Computed values

cristobalite-type BAsO$_4$ in I$\bar{4}$, #82 (temperature: 300) was studied in Boltzmann equation in the hybrid HSE06, where its HSE06 lattice thermal conductivity κ$_{lat}$ at 300 K, averaged over x, y and z equals 42.5 W m-1 K-1, its HSE06 Boltzmann-transport lattice thermal conductivity κ$_l$ along the poorest-conducting direction at 300 K equals 35.05 W m-1 K-1, its lattice thermal conductivity anisotropy ratio κ$_{max}$/κ$_{min}$ at 300 K (BTE, HSE06) equals 1.32, its HSE06-BTE average phonon linewidth normalized by frequency at 300 K equals 0.76 % and its coherence (tunnelling) conductivity normalised to total κ$_L$ at 300 K (HSE06 + BTE) equals 0.24 %.